* GaS on SnS: HSE06 with r²SCAN's spin-orbit shift calculated band gap of SnS 2.13 eV, calculated band gap of GaS 3.30 eV
* BiTeCl/phosphorene vdW heterojunction: HSE06 with r²SCAN's spin-orbit shift (remark: unreliable, as it has next to no gap) calculated band gap of phosphorene 1.55 eV